Calculated properties

Formula & Symmetry & System & Method & Thermopower of the undoped material at room temperature with DOS-proportional scattering [μV/K] \\
\hline
Ra$_{3}$PbO & P6$_{3}$/mmc & temperature: 300 & scattering in proportion to the density of states in r²SCAN with spin-orbit coupling & 129 \\